Task: estimate the PET-MAD-S 1.6 (machine-learned potential) result for monoclinic Au2InGaO4 [C2/m].
Answer: cell volume V 213.8 Å³ and number of atoms in the cell 16

Task: estimate the r²SCAN+rVV10 result for monoclinic SrBiAlS4 [P2_1/m].
Answer: unit cell volume 339.5 Å³ and number of atoms in the cell 14

Q: What does r²SCAN+U give for ZnFeInO4 [C2/m]?
A: The cell volume is 332.4 Å³ and the number of atoms in the cell is 28.

Q: What does PET-MAD-S 1.6 (machine-learned potential) give for normal spinel Mg2TiO4?
A: The volume of the unit cell (56 atoms) is 590.1 Å³.

Task: estimate the DFT-r2SCAN result for columbite CuNb2O6.
Answer: unit cell volume 406.8 Å³ and number of formula units Z 4

Q: What does r²SCAN+D3(BJ)-ATM+SOC give for MgCdGe [F-43m]?
A: The volume of the conventional unit cell is 259.8 Å³ and the number of formula units Z is 4.

Q: What does PBE+U give for orthorhombic Eu2Fe4P3As [Amm2]?
A: The unit cell volume is 329.4 Å³, the number of atoms in the cell is 20 and the volume per atom is 16.47 Å³.

Q: What does DFT-PBEsol give for monoclinic Zn4SnGeO8 [C2/m]?
A: The cell volume V (56 atoms) is 621.0 Å³.

Task: estimate the DFT-PBEsol result for orthorhombic Li2Ga2Te3Se [Fmm2].
Answer: unit-cell volume (32 atoms) 877.4 Å³

Q: What does PET-OMat-S (machine-learned potential) give for L12 Ni3Pt?
A: The volume of the conventional unit cell (Z = 1) is 48.44 Å³ and the volume per atom is 12.11 Å³.

Q: What does DFT-HSE06 give for IrNiCuAl3 [P4mm]?
A: The unit cell volume (6 atoms) is 76.43 Å³.

Q: What does r²SCAN+rVV10 give for tetragonal Al2SbAs [I-42d]?
A: The cell volume V is 412.2 Å³ and the number of formula units Z is 4.